DFT results

r²SCAN run on CrRh5V2 (Pbam) finished: n(V 3d) per atom summed over filled states = 3.8, vanadium 3d band centre (filled states only, Fermi level at zero) = -2.44 eV, n(Cr 3d) per atom summed over filled states = 4.9, chromium 3d band centre (filled states only, Fermi level at zero) = -2.18 eV, n(Rh 4d) per atom summed over filled states = 8.2, rhodium 4d band centre (filled states only, Fermi level at zero) = -3.24 eV
r2SCAN+rVV10 run on KPPbS4 (Pnma) finished: n(K 3p) per atom summed over filled states = 6.0, K 3p-band center vs. VBM (occupied states) = -13.00 eV, n(Pb 6s) per atom summed over filled states = 2.0, Pb 6s-band center vs. VBM (occupied states) = -6.40 eV, n(Pb 6p) per atom summed over filled states = 1.4, n(P 3p) per atom summed over filled states = 2.8
r²SCAN run on Sr2LaPt9 (R-3m) finished: n(La 5d) per atom summed over filled states = 2.0, lanthanum 5d band centre (filled states only, Fermi level at zero) = -3.41 eV, n(La 4f) per atom summed over filled states = 0.2, lanthanum 4f band centre (filled states only, Fermi level at zero) = -2.31 eV, n(Pt 5d) per atom summed over filled states = 9.1, platinum 5d band centre (filled states only, Fermi level at zero) = -3.25 eV
r2SCAN+rVV10 run on C17H18O3 (Cc) finished: n(C 2p) per atom summed over filled states = 2.8, C 2p-band center vs. VBM (occupied states) = -4.64 eV, n(H 1s) per atom summed over filled states = 0.7, H 1s-band center vs. VBM (occupied states) = -5.42 eV, n(O 2p) per atom summed over filled states = 4.5, O 2p-band center vs. VBM (occupied states) = -3.63 eV
r²SCAN run on Ca2RhCu (P21/m) finished: n(Rh 4d) per atom summed over filled states = 9.0, rhodium 4d band centre (filled states only, Fermi level at zero) = -1.70 eV, n(Cu 3d) per atom summed over filled states = 9.8, copper 3d band centre (filled states only, Fermi level at zero) = -2.87 eV
r²SCAN run on GaPt2SbZr2 (I-42d) finished: n(Ga 4p) per atom summed over filled states = 2.5, Ga 4p-band center vs. VBM (occupied states) = -2.09 eV, n(Sb 5s) per atom summed over filled states = 1.5, Sb 5s-band center vs. VBM (occupied states) = -10.04 eV, n(Sb 5p) per atom summed over filled states = 3.6, Sb 5p-band center vs. VBM (occupied states) = -3.50 eV
r2SCAN+rVV10 run on C10H10F2O6 (P-1) finished: n(C 2p) per atom summed over filled states = 2.5, C 2p-band center vs. VBM (occupied states) = -5.04 eV, n(H 1s) per atom summed over filled states = 0.7, H 1s-band center vs. VBM (occupied states) = -4.75 eV, n(O 2p) per atom summed over filled states = 4.5, O 2p-band center vs. VBM (occupied states) = -3.84 eV
r²SCAN run on B2O6RaTi (R-3m) finished: n(Ti 3d) per atom summed over filled states = 1.9, Ti 3d-band center vs. VBM (occupied states) = -4.17 eV, n(B 2p) per atom summed over filled states = 1.0, B 2p-band center vs. VBM (occupied states) = -4.90 eV, n(O 2p) per atom summed over filled states = 5.0, O 2p-band center vs. VBM (occupied states) = -3.20 eV
r2SCAN+U run on RbMnHP3O10 (C2/c) finished: n(P 3p) per atom summed over filled states = 1.1, P 3p-band center vs. VBM (occupied states) = -6.33 eV, n(O 2p) per atom summed over filled states = 5.0, O 2p-band center vs. VBM (occupied states) = -3.80 eV
r2SCAN+U run on BaCoO5Y2 (Pnma) finished: n(Ba 5p) per atom summed over filled states = 5.9, Ba 5p-band center vs. VBM (occupied states) = -11.68 eV, n(Y 4d) per atom summed over filled states = 1.3, Y 4d-band center vs. VBM (occupied states) = -3.14 eV, n(Co 3d) per atom summed over filled states = 7.2, Co 3d-band center vs. VBM (occupied states) = -2.96 eV
r²SCAN run on CaNi2Y (Amm2) finished: n(Y 4d) per atom summed over filled states = 2.2, yttrium 4d band centre (filled states only, Fermi level at zero) = -1.95 eV, n(Ni 3d) per atom summed over filled states = 9.0, nickel 3d band centre (filled states only, Fermi level at zero) = -1.74 eV
r²SCAN run on Ni5SbTi (P4/mmm) finished: n(Ti 3d) per atom summed over filled states = 2.9, titanium 3d band centre (filled states only, Fermi level at zero) = -3.01 eV, n(Ni 3d) per atom summed over filled states = 8.9, nickel 3d band centre (filled states only, Fermi level at zero) = -2.30 eV, n(Sb 5s) per atom summed over filled states = 1.7, antimony 5s band centre (filled states only, Fermi level at zero) = -10.44 eV